Task: estimate the r2SCAN+rVV10 result for amorphous In57Ga24Sn19 oxide (remark: a learned potential made the glass).
Answer: vibrational entropy at 300 K 2.54 k_B per atom and zero-point energy 64.4 meV/atom

Q: What does r2SCAN+rVV10 give for amorphous Si0.59Li0.3B0.11Ox (remark: a learned potential made the glass)?
A: The vibrational entropy at 300 K is 1.73 k_B per atom and the zero-point energy is 101 meV/atom.

Task: estimate the r2SCAN+rVV10 result for amorphous silicon calcium barium oxynitride (Si0.7Ca0.24Ba0.06O0.406N0.863) (remark: a learned potential made the glass).
Answer: vibrational entropy at 300 K 1.74 k_B per atom and zero-point energy 95.7 meV/atom

Q: What does r2SCAN+rVV10 give for amorphous S0.74Ga0.26 (remark: a learned potential made the glass)?
A: The vibrational entropy at 300 K is 3.73 k_B per atom and the zero-point energy is 41.8 meV/atom.

Q: What does r2SCAN+rVV10 give for amorphous Se0.95As0.05 (remark: a learned potential made the glass)?
A: The vibrational entropy at 300 K is 5.39 k_B per atom and the zero-point energy is 24.2 meV/atom.

Task: estimate the r2SCAN+rVV10 result for amorphous Si$_{0.42}$Al$_{0.23}$Mg$_{0.23}$Sr$_{0.12}$O$_{0.7}$N$_{0.55}$ (remark: a learned potential made the glass).
Answer: vibrational entropy at 300 K 1.74 k_B per atom and zero-point energy 91.6 meV/atom

Q: What does r2SCAN give for amorphous Fe0.62Co0.26Zr0.12 (remark: a learned potential made the glass; some cells are partly ordered)?
A: The vibrational entropy at 300 K is 3.69 k_B per atom and the zero-point energy is 34.8 meV/atom.

Q: What does r2SCAN+rVV10 give for amorphous Ti86Ta14 oxide (remark: a learned potential made the glass)?
A: The vibrational entropy at 300 K is 2.09 k_B per atom and the zero-point energy is 74.4 meV/atom.

Task: estimate the r2SCAN+rVV10 result for C$_{0.51}$Si$_{0.31}$H$_{0.18}$ glass (density 2.512 g/cm³) (remark: a learned potential made the glass).
Answer: vibrational entropy at 300 K 0.966 k_B per atom and zero-point energy 147 meV/atom

Q: What does r2SCAN give for amorphous Ni0.63W0.2B0.17 (remark: a learned potential made the glass)?
A: The vibrational entropy at 300 K is 3.34 k_B per atom and the zero-point energy is 44.8 meV/atom.

Q: What does r2SCAN+rVV10 give for amorphous Zn71Sn29 oxide (remark: a learned potential made the glass)?
A: The vibrational entropy at 300 K is 2.67 k_B per atom and the zero-point energy is 61.3 meV/atom.

Task: estimate the r2SCAN+rVV10 result for amorphous B67H24N9 at 1.426 g/cm³ (remark: a learned potential made the glass).
Answer: vibrational entropy at 300 K 0.824 k_B per atom and zero-point energy 160 meV/atom